Calculated properties

C9H6N6 (space group P-1); r2SCAN+rVV10; electron band mass: 4.70 m₀